compound  space group  system  theory  remark  result
Sc-Pt-Ga-Al compound Sc₃PtGa₂Al₃  P6̄2m  -  r2SCAN+D3(BJ)-ATM  -  density of electronic states g(E) within roughly 0.2 eV on either side of the Fermi level 0.246 states/eV per atom
La-Au-In-Al compound LaAu₂InAl  P4/nmm  -  r²SCAN  -  heat of formation -0.79 eV per atom
LaYO₃ (lanthanum yttrium oxide)  Imma  -  GGA-PBEsol  -  arithmetic mean of the Voigt and Reuss shear moduli 58.32 GPa; Young's modulus (Voigt–Reuss–Hill average) 153.1 GPa; ν (Hill average) 0.313; polycrystalline longitudinal sound velocity 5.949 km/s; polycrystalline shear wave velocity 3.104 km/s
Sc-Mo-Mn compound Sc₂MoMn  P4mm  -  r²SCAN  -  L* value 77; CIE a* 0.00; CIE b* 1; chroma in the CIE L*a*b* colour space 1
RbCuO  I4/mmm  -  B1WC  -  calculated max. energy gap near E_F 2.587 eV; calculated gap between the highest occupied and lowest unoccupied levels 2.587 eV
sodium cobalt chromium oxide Na₃CoCr₃O₈  R3̄m  -  r2SCAN+U  -  electron density-of-states effective mass 2.5 mₑ; conduction band effective density of states N_c at 300 K 9.9e+19 per cm³; CB1–CB2 separation within the CBM spin channel 0.18 eV; hole effective mass m_p* 4.5 mₑ; DOS effective mass m*_DOS (holes) 5.1 mₑ; effective density of states at the valence band edge at 300 K 2.9e+20 per cm³
In₂GeTe  I4̄2d  electrons  r2SCAN+SOC  The undoped crystal's own electrons and holes change the coefficient by 10 μV/K or more up to 10¹⁸ per cm³ at 600 K and up to 10¹⁸ at 900 K, and the second set's often at heavier doping and lower temperature too. Those values hang on the gap, and on giving electrons and holes the same relaxation time. r2SCAN usually makes a gap too narrow. HSE06 gives these bands a gap of 0.36 eV  Seebeck coefficient (1e+18 cm⁻³ doping, 300 K) -75 μV K⁻¹; Seebeck coefficient (1e+19 cm⁻³ doping, 300 K) -33 μV K⁻¹
Cs₄Mg₂Cd₂BiSb₃  Fmm2  under an applied pressure of 1.5 GPa  r²SCAN  -  effective mass of electrons 0.20 mₑ